DFT results

Calculations on triclinic Mn₃CrO₆ (space group No. 1) with r2SCAN+U yield a stiffness coefficient c45 of 6.5 GPa, a stiffness coefficient c46 of 3.5 GPa and a stiffness coefficient c56 of -1.2 GPa.
With r2SCAN, we obtain for triclinic SrAgF₆ (space group No. 2) a stiffness coefficient c24 of 9.0 GPa, a stiffness coefficient c25 of -0.9 GPa, a stiffness coefficient c26 of -9.1 GPa, a stiffness coefficient c34 of 13.1 GPa, a stiffness coefficient c35 of -4.8 GPa and a stiffness coefficient c36 of -6.1 GPa.
Calculations on tetragonal Ti₆Co₇Ga₁₆ (space group No. 139) with r2SCAN yield a stiffness coefficient c11 of 241 GPa, a stiffness coefficient c33 of 219 GPa, a stiffness coefficient c44 of 99.2 GPa and a stiffness coefficient c66 of 30.0 GPa.
With r2SCAN+rVV10, we obtain for triclinic YPSe₂S₂ (space group No. 2) a stiffness coefficient c24 of -2.1 GPa, a stiffness coefficient c25 of 0.4 GPa, a stiffness coefficient c26 of -3.1 GPa, a stiffness coefficient c34 of 3.1 GPa, a stiffness coefficient c35 of 1.4 GPa and a stiffness coefficient c36 of 1.8 GPa.
Calculations on orthorhombic YCuZn₂ (space group No. 63) with r2SCAN yield a stiffness coefficient c44 of 31.4 GPa, a stiffness coefficient c55 of 71.0 GPa and a stiffness coefficient c66 of 20.3 GPa.
Calculations on Ca6Mg2Ir (space group Fm-3m) with r2SCAN yield a stiffness coefficient c11 of 33.9 GPa, a stiffness coefficient c12 of 17.5 GPa and a stiffness coefficient c44 of 15.2 GPa.
Calculations on monoclinic FeNiP₄ (space group No. 10) with r2SCAN yield a stiffness coefficient c46 of 0.4 GPa.
With r2SCAN, we obtain for tetragonal Sr₁₀Si₆F (space group No. 121) a stiffness coefficient c11 of 71.7 GPa, a stiffness coefficient c12 of 18.0 GPa, a stiffness coefficient c13 of 22.5 GPa, a stiffness coefficient c33 of 52.2 GPa, a stiffness coefficient c44 of 28.7 GPa and a stiffness coefficient c66 of 28.7 GPa.